crystal & space group & case & method & remark & result \\
\hline
cubic Ga$_3$InAs$_4$ & P$\bar{4}$3m, no. 215 & point defect $\mathrm{Mg_{In}}$, in the growth that favours it most & r²SCAN+rVV10 with HSE06 band edges & - & defect formation energy of the 0 charge state for E$_F$ at the valence band edge 0.90 eV; defect formation energy of the -1 charge state for E$_F$ at the valence band edge 0.93 eV \\
orthorhombic InMg$_2$PN$_4$ & Pmn2$_1$, no. 31 & point defect $\mathrm{V_{N}}$, site 4b at 0.21 0.82 0.1, in equilibrium with the phases into which the crystal would decompose & r²SCAN with HSE06 band edges & - & defect formation energy of the +3 charge state for E$_F$ at the valence band edge -0.18 eV; defect formation energy of the +2 charge state for E$_F$ at the valence band edge 0.24 eV; defect formation energy of the +1 charge state for E$_F$ at the valence band edge 0.78 eV; defect formation energy of the 0 charge state for E$_F$ at the valence band edge 3.17 eV; defect formation energy of the -1 charge state for E$_F$ at the valence band edge 6.18 eV \\
monoclinic Sr$_3$B$_6$O$_{11}$F$_2$ & P2$_1$, no. 4 & point defect $\mathrm{V_{B}}$, site 2a at 0.1 0.86 0.94, in the growth that favours it most & r²SCAN with HSE06 band edges & - & defect formation energy of the +3 charge state for E$_F$ at the valence band edge 1.91 eV; defect formation energy of the +2 charge state for E$_F$ at the valence band edge 1.78 eV; defect formation energy of the +1 charge state for E$_F$ at the valence band edge 2.71 eV; defect formation energy of the 0 charge state for E$_F$ at the valence band edge 4.82 eV; defect formation energy of the -2 charge state for E$_F$ at the valence band edge 9.61 eV; defect formation energy of the -3 charge state for E$_F$ at the valence band edge 12.56 eV \\
Cd5SeS4 & R3m & Cd vacancy, site 3a at 0 0 0, in the growth that favours it most & r²SCAN+rVV10 with HSE06 band edges & further charges may be stable & defect formation energy of the +2 charge state for E$_F$ at the valence band edge 1.60 eV; defect formation energy of the 0 charge state for E$_F$ at the valence band edge 2.05 eV; defect formation energy of the -1 charge state for E$_F$ at the valence band edge 2.24 eV; defect formation energy of the -2 charge state for E$_F$ at the valence band edge 3.46 eV \\
Cd3ZnSe4 & P-43m & Cd vacancy, in the growth that favours it most & r²SCAN+rVV10 with HSE06 band edges & further charges may be stable & defect formation energy of the +2 charge state for E$_F$ at the valence band edge 1.60 eV; defect formation energy of the 0 charge state for E$_F$ at the valence band edge 2.17 eV; defect formation energy of the -1 charge state for E$_F$ at the valence band edge 2.52 eV; defect formation energy of the -2 charge state for E$_F$ at the valence band edge 3.44 eV \\
rhombohedral LaSrSbTe & R3m, no. 160 & point defect $\mathrm{V_{Te}}$, in the growth that favours it most & r²SCAN+rVV10 with HSE06 band edges & further charges may be stable & defect formation energy of the +2 charge state for E$_F$ at the valence band edge -0.51 eV; defect formation energy of the +1 charge state for E$_F$ at the valence band edge -0.07 eV \\
Ti2RhIrAs2 & Pm & As vacancy, site 1b at 0.12 0.5 0.88, in the growth that favours it most & r²SCAN with HSE06 band edges & further charges may be stable & defect formation energy of the +1 charge state for E$_F$ at the valence band edge 3.13 eV; defect formation energy of the 0 charge state for E$_F$ at the valence band edge 3.76 eV; defect formation energy of the -1 charge state for E$_F$ at the valence band edge 4.64 eV; defect formation energy of the -2 charge state for E$_F$ at the valence band edge 5.64 eV; defect formation energy of the -3 charge state for E$_F$ at the valence band edge 6.92 eV \\
orthorhombic ZnCdS$_2$ & Pna2$_1$, no. 33 & point defect $\mathrm{V_{S}}$, site 4a at 0.1 0.14 0.61, in the growth that favours it most & r²SCAN with HSE06 band edges & further charges may be stable & defect formation energy of the +2 charge state for E$_F$ at the valence band edge -1.13 eV; defect formation energy of the +1 charge state for E$_F$ at the valence band edge 0.62 eV; defect formation energy of the 0 charge state for E$_F$ at the valence band edge 1.65 eV \\